Q: What does DFT-HSE06 give for Be on Al's site next to interstitial H in zinc-blende AlAs (F-43m) (remark: Be_Al–H_i(-2) is lower with its parts further apart; shallow levels aren't counted)?
A: The q_min (most negative stable charge) is -2 e.